Simulation summary

orthorhombic Ba5ZnIn2 [Pbam, no. 55] by r²SCAN → unit cell volume (16 atoms) 667.0 Å³
tetragonal Sr3Al2O6 (tristrontium aluminate) [I4/mmm, no. 139] by r2SCAN+D4 → volume of the unit cell 281.6 Å³, number of formula units Z 2
triclinic ZnSc2CrO6 [P-1, no. 2] by r2SCAN+U → volume of the conventional unit cell 441.6 Å³, number of atoms in the cell 40, volume per atom 11.04 Å³
tetragonal PbHgTe2 [P4/mmm, no. 123] by r²SCAN → unit cell volume 251.9 Å³, number of atoms in the cell 8, volume per atom 31.48 Å³
Co2NiAgAl4 [Pmmm] by PET-OMat-S (machine-learned potential) → unit-cell volume 103.4 Å³, number of atoms in the cell 8
monoclinic Ge2SiN4 [P21/m, no. 11] by GGA-PBEsol → unit cell volume 166.0 Å³, number of atoms in the cell 14, volume per atom 11.86 Å³
monoclinic VAg4 [C2/m, no. 12] by PET-OMat-S (machine-learned potential) → unit cell volume 173.6 Å³, number of formula units Z 2, volume per atom 17.36 Å³
orthorhombic Pr3NiSn2 [Pnma, no. 62] by r²SCAN → volume of the unit cell (Z = 4) 687.4 Å³
SnO [Pca21] by r²SCAN → volume of the conventional unit cell (Z = 4) 162.6 Å³
tetragonal MgC2 (magnesium dicarbide) [P42/mnm, no. 136] by GGA-PBEsol → conventional cell volume (Z = 2) 75.57 Å³, volume per atom 12.59 Å³
Ti3AlB [Pm-3m] by PET-MAD-S 1.6 (machine-learned potential) → cell volume (5 atoms) 77.40 Å³
orthorhombic Hf4C3O [Cmmm, no. 65] by r²SCAN → cell volume V (16 atoms) 197.0 Å³
orthorhombic TlInS2 (thallium indium sulfide) [Cmc21, no. 36] by r2SCANh → conventional cell volume 463.7 Å³, number of atoms in the cell 16
monoclinic Tm13In2 [C2/m, no. 12] by r²SCAN → cell volume 1721 Å³, number of formula units Z 4, volume per atom 28.69 Å³
A15 Zr3Au by GGA-PBEsol → unit-cell volume 161.7 Å³, number of atoms in the cell 8
rammelsbergite (nickel diarsenide) [Pnnm, no. 58] by PET-OMat-S (machine-learned potential) → conventional cell volume (6 atoms) 99.39 Å³
tetragonal Ca3Fe2O5F2 [I4/mmm, no. 139] by MACE-MPA-0 (machine-learned potential) → volume of the conventional unit cell (24 atoms) 311.2 Å³
2H-indium monoarsenide by MACE-MPA-0+D3(BJ) (machine-learned potential) → conventional cell volume 115.0 Å³, number of formula units Z 2
NiMoO3 [P6322] by r2SCAN+U → unit-cell volume (10 atoms) 104.6 Å³, volume per atom 10.46 Å³
tetragonal Ag2ZnSnS4 (AZTS) [I-42m, no. 121] by r²SCAN → cell volume V 366.7 Å³, number of formula units Z 2
tetragonal BaIr2AsP [I4mm, no. 107] by r²SCAN → unit cell volume 207.6 Å³, number of atoms in the cell 10, volume per atom 20.76 Å³
anatase titanium(IV) oxide by GFN1-xTB (tight binding) → unit cell volume (Z = 4) 122.1 Å³, volume per atom 10.18 Å³
orthorhombic SmPS [Pnma, no. 62] by r²SCAN → cell volume 508.3 Å³, number of atoms in the cell 24
Sr2Ru7B8 [P42/m] by r²SCAN → conventional cell volume 421.3 Å³, number of atoms in the cell 34